First-principles data

wurtzite-derived MnGeN$_{2}$ / r2SCAN / unit cell volume (16 atoms): 189.4 Å³ / volume per atom: 11.84 Å³
Ni$_{9}$Te$_{2}$S$_{4}$ (P321) / r2SCAN / volume of the unit cell (Z = 1): 219.0 Å³ / volume per atom: 14.60 Å³
LiBaAl$_{3}$N$_{4}$ (I4$_{1}$/a) / r2SCAN / conventional cell volume: 1737 Å³ / number of formula units Z: 16
Ba$_{2}$HfO$_{4}$ (I4/mmm) / PBE / unit cell volume: 239.9 Å³ / number of formula units Z: 2
HfTa3C4 (Pm-3m) / r2SCAN / unit cell volume: 91.12 Å³ / number of atoms in the cell: 8 / volume per atom: 11.39 Å³
zincblende CdO / LDA / cell volume: 126.8 Å³ / number of formula units Z: 4 / volume per atom: 15.85 Å³
HfCuAl$_{2}$ (C2/m) / PET-MAD-S 1.6 (machine-learned potential) / unit cell volume: 125.0 Å³ / number of formula units Z: 2
W$_{2}$TiC$_{3}$ (Cm) / r2SCAN+SOC / unit cell volume (12 atoms): 125.8 Å³
Sc$_{2}$IrNiPt$_{2}$ (C2/m) / PET-OMat-S (machine-learned potential) / conventional cell volume: 197.0 Å³ / number of formula units Z: 2 / volume per atom: 16.41 Å³
Cu$_{3}$PSSe$_{3}$ (Cm) / PBEsol / unit cell volume (16 atoms): 306.2 Å³
WMo$_{2}$Al$_{8}$ (C2/m) / PBEsol / volume of the unit cell (Z = 2): 325.9 Å³
CsSbF$_{6}$ (P6$_{3}$22) / r2SCAN / unit cell volume (16 atoms): 394.6 Å³
Hf$_{2}$ZrN$_{2}$ (R-3m) / PBEsol / cell volume (hexagonal axes, Z = 3): 207.0 Å³
BaBe$_{2}$N$_{2}$ (I4/mcm) / PBEsol / cell volume: 263.2 Å³ / number of formula units Z: 4 / volume per atom: 13.16 Å³
Al$_{2}$SbAs (P-4m2) / r2SCAN+rVV10 / unit cell volume: 103.3 Å³ / number of formula units Z: 1
Fe$_{6}$GaAl (P4/mmm) / HSE06 (remark: doubtful: it relaxed to a cell whose proportions differ from the given one's by over 8%) / cell volume: 103.2 Å³ / number of atoms in the cell: 8
CdHfO$_{3}$ (R-3) / LDA / volume of the unit cell (hexagonal axes, Z = 6): 377.0 Å³
FeO (C2/c) / r2SCAN+U / cell volume (24 atoms): 247.4 Å³ / volume per atom: 10.31 Å³
Ru$_{5}$InSi$_{4}$ (P4/mmm) / r2SCAN / unit cell volume: 131.9 Å³ / number of atoms in the cell: 10 / volume per atom: 13.19 Å³
CaBi$_{2}$HfO$_{6}$ (R3) / HSE06 / unit cell volume (hexagonal axes, 30 atoms): 458.2 Å³ / volume per atom: 15.27 Å³
Cs$_{5}$AgBr$_{4}$ (I4/mmm) / PET-OMat-S (machine-learned potential) / conventional cell volume: 1033 Å³ / number of atoms in the cell: 20
Li$_{2}$SiTeO$_{6}$ (P-31c) / r2SCAN+rVV10 / unit cell volume: 201.4 Å³ / number of atoms in the cell: 20
Cu / rSCAN / cell volume (4 atoms): 46.05 Å³ / volume per atom: 11.51 Å³
beta-Ca$_{2}$SiO$_{4}$ / r2SCAN / conventional cell volume: 343.3 Å³ / number of formula units Z: 4
CdTe / optB88-vdW / volume of the conventional unit cell (8 atoms): 294.3 Å³
V2MoO8 (C2/m) / PBEsol / volume of the unit cell (22 atoms): 273.3 Å³ / volume per atom: 12.42 Å³
Sr$_{3}$BeO$_{4}$ (R-3c) / r2SCAN / unit cell volume (hexagonal axes, Z = 6): 698.4 Å³
PtSiC (F-43m) / PBEsol / cell volume V (Z = 4): 159.3 Å³
Cs$_{2}$SnP$_{2}$Se$_{6}$ (P2$_{1}$/c) / HSEsol / unit-cell volume: 1453 Å³ / number of atoms in the cell: 44 / volume per atom: 33.03 Å³
InAgAs2 (P-1) / MS-B86bl / cell volume (Z = 1): 89.96 Å³
CaTa2O6 (C2/m) / r2SCAN / volume of the conventional unit cell (Z = 2): 247.6 Å³
Cs$_{2}$ClI (R-3m) / RPBE / cell volume V (hexagonal axes): 689.1 Å³ / number of formula units Z: 3